Q: What does r2SCAN give for Li₈Zn [I4/mmm, no. 139]?
A: The cell volume V (18 atoms) is 325.2 Å³.

Q: What does LDA give for PdIrGeSi [P4mm, no. 99]?
A: The volume of the conventional unit cell is 57.59 Å³, the number of atoms in the cell is 4 and the volume per atom is 14.40 Å³.

Q: What does PBE give for PtNiGeSi [P2₁, no. 4]?
A: The cell volume is 115.4 Å³ and the number of atoms in the cell is 8.

Q: What does r2SCAN give for Ca₂MgPt₃ [R3̄m, no. 166]?
A: The conventional cell volume (hexagonal axes, 18 atoms) is 344.0 Å³ and the volume per atom is 19.11 Å³.

Q: What does mBEEF give for Al₄NAs₃ [Amm2, no. 38]?
A: The unit cell volume (Z = 2) is 305.9 Å³.

Task: estimate the HSE06 result for Ga₄SiGeTe₂ [I4̄, no. 82].
Answer: volume of the unit cell (16 atoms) 421.8 Å³

Task: estimate the PBEsol result for WIr2Co [Amm2].
Answer: cell volume V 214.7 Å³, number of atoms in the cell 16 and volume per atom 13.42 Å³

Q: What does vdW-DF-C09 give for Mg₄Zn₃In [P4/mmm, no. 123]?
A: The volume of the conventional unit cell (Z = 1) is 148.4 Å³.

Q: What does r2SCAN give for Fe₂Mn₂Pd₃ [R3m, no. 160] (remark: not the ground state)?
A: The cell volume V (hexagonal axes, Z = 3) is 298.4 Å³ and the volume per atom is 14.21 Å³.

Task: estimate the r2SCANh result for SrSnGeO₅ [C2/c, no. 15].
Answer: cell volume (Z = 4) 430.1 Å³

Q: What does SevenNet-l3i5 (machine-learned potential) give for Hf₃Co₂NiSi₃ [P3m1, no. 156]?
A: The volume of the unit cell (9 atoms) is 147.9 Å³.

Task: estimate the PBE result for Li3ScCl6 [C2/m].
Answer: volume of the conventional unit cell (Z = 2) 433.8 Å³ and volume per atom 21.69 Å³

Task: estimate the PET-OMat-S (machine-learned potential) result for InGa₄AlP₆ [P3m1, no. 156].
Answer: unit-cell volume (12 atoms) 261.0 Å³ and volume per atom 21.75 Å³

Q: What does HSE06 give for rock-salt GaP [Fm-3m]?
A: The unit cell volume (Z = 4) is 133.7 Å³.

Task: estimate the Stillinger-Weber (force field) result for HgCdSTe [R3m, no. 160].
Answer: unit cell volume (hexagonal axes, 12 atoms) 347.9 Å³ and volume per atom 28.99 Å³

Q: What does MACE-MPA-0 (machine-learned potential) give for CsBa₂ [P6₃/mmc, no. 194]?
A: The unit cell volume (Z = 4) is 958.4 Å³.